| formula | space group | functional | result |
|---|---|---|---|
| monoclinic BiGaS3 | P21/m | AMSET without the carriers' screening of phonons (r2SCAN's bands fitted to HSE06's, with spin-orbit coupling) | ratio of the best axis's peak power factor with electrons at 600 K by AMSET to the worst axis's at that doping 15.7; conductivity with 10¹⁹ electrons per cm³ at 600 K by AMSET 13 S/cm |
| monoclinic Y(OH)Se | P21/m | r²SCAN | elastic constant (C44) 28.1 GPa; elastic constant (C55) 31.0 GPa; elastic constant (C66) 24.0 GPa; elastic constant (C15) 2.8 GPa; elastic constant (C25) 5.5 GPa; elastic constant (C35) -1.4 GPa |
| La3CeO4Cl4 | Pmm2 | r2SCAN+U | effective density of valence states at 300 K 9.7e+20 per cm³; distance to the next valence band of its spin 2.69 eV; distance to the valence top of the other spin 2.70 eV |
| monoclinic NiCrO2 | P21/m | r²SCAN | calculated band gap 0.00 eV |